With PET-OMAD-S (machine-learned potential), we obtain for orthorhombic CuPd<sub>3</sub> (Pmmm, orthorhombic) a unit cell volume of 55.38 Å³ and a number of atoms in the cell of 4.

With r²SCAN, we obtain for monoclinic ZnRe<sub>6</sub>Mo<sub>2</sub>W<sub>3</sub>Hf<sub>6</sub> (C2, monoclinic) a unit cell volume (Z = 2) of 625.7 Å³ and a volume per atom of 17.38 Å³.

With LDA, we obtain for Ti3InN (Pm-3m) a unit cell volume (5 atoms) of 69.69 Å³.

With r²SCAN, we obtain for orthorhombic LaLiS<sub>2</sub> (Pnma, orthorhombic) a unit cell volume (16 atoms) of 352.5 Å³.

With LDA, we obtain for hexagonal NiPtRu<sub>2</sub> (P-6m2, hexagonal) a unit cell volume of 51.41 Å³, a number of atoms in the cell of 4 and a volume per atom of 12.85 Å³.

With rev-vdW-DF2, we obtain for AuBe5-type ZrNi5 (F-43m) a unit cell volume (24 atoms) of 295.4 Å³.

Calculations on body-centered cubic molybdenum with PBE yield a unit cell volume of 31.52 Å³ and a number of atoms in the cell of 2.

With PET-MAD-S 1.6 (machine-learned potential), we obtain for rhombohedral HfSi<sub>4</sub>C<sub>5</sub> (R3m, rhombohedral) a unit cell volume (hexagonal axes) of 343.3 Å³, a number of atoms in the cell of 30 and a volume per atom of 11.44 Å³.